According to optPBE-vdW, Pt$_{2}$NiAl$_{3}$ [P4/mmm, no. 123] has a reflectance at 589 nm of 47.55 %, a real refractive index (589 nm) of 2.787, an imaginary part of the refractive index at 589 nm of 2.629, a real refractive index (193 nm) of 1.929 and an imaginary part of the refractive index at 193 nm of 1.901.
At the r²SCAN+U level, BaCaCoO$_{4}$ [P2$_{1}$/m, no. 11] shows a magnitude of e²qQ/h at the Ca site of 2.27 MHz, a frequency of the uppermost Ca NQR line of 0.452 MHz, a V$_{zz}$(Co) of 3.55 ×10²¹ V/m², a quadrupole asymmetry parameter for cobalt of 0.66, a magnitude of e²qQ/h at the Co site of 36.1 MHz and a frequency of the uppermost Co NQR line of 7.38 MHz.
At the HSE06 level, a substitutional magnesium impurity at the gallium site next to a substitutional sulfur impurity at the oxygen site in beta-Ga$_{2}$O$_{3}$ (remark: Mg_Ga–S_O(+5) has rearranged away from the named sites; Mg_Ga–S_O(+5) may not be converged; S_O(+4) may not be converged; the host may rearrange around S_O(+4)) shows a pairing energy for Mg$_{Ga}^{+}$ + S$_{O}^{4+}$ → (Mg$_{Ga}$-S$_{O}$)$^{5+}$ (> 0 is attractive) of 3.49 eV.
At the r2SCAN level, Cu2GeSe2S [Imm2] shows a density of 5.27 g/cm³, an energy relative to competing phases of 33 meV atom⁻¹, an atomisation energy per atom of 3.59 eV/atom and an electronic density of states at the Fermi level N(E$_{F}$) of 0.15 per eV per atom.